DFT results

## Cu2SiCl6 (space group R3)
HSE06+D3(BJ) results
unit-cell volume (hexagonal axes, Z = 3): 546.4 Å³